DFT results

DFT-r2SCAN gives V6WRe (P4/mmm) a net magnetization of 0.0 μB per atom.

optB88-vdW gives Sc2NiGaO6 (R3) (on the lattice of Sc2NiAlO6) a net magnetization of 0.1 μB per atom.

vdW-DF2 gives MnFeIr2Co2In2 (P-4m2) (P-4m2 order with 33% unlike pairs) a net magnetization of 1.2 μB per atom.

DFT-PBEsol gives SmPt3Al9 (R32) (remark: 4f moments left out) a net magnetization of 0.0 μB per atom.

DFT-r2SCAN gives BaN4 (Pmmn) a net magnetization of 0.0 μB per atom.

DFT-PBEsol predicts that a (11-20)-oriented surface of InCrO2 (R-3m) (4.5 Å thin film) has a net magnetization of 0.7 μB per atom.

r2SCAN+rVV10 gives Tl2PbUSe4 (P2/m) a net magnetization of 0.2 μB per atom.

N12 gives VSe2 (vanadium diselenide) (P42/mnm) a net magnetization of 0.1 μB per atom.

DFT-HSE06 predicts that a (10-11) film of Co2PtNi2 (about 9 Å thick (on the ordered crystal's own axes), with Mn for the outermost Co) has a net magnetization of 1.4 μB per atom.

DFT-r2SCAN predicts that ZnAlAsS (R3m) has a net magnetization of 0.0 μB per atom.

r2SCAN+U gives Cu2CoSiO5 (P21) a net magnetization of 0.0 μB per atom.

DFT-r2SCAN predicts that Zr3O3N2 (Cmcm) has a net magnetization of 0.0 μB per atom.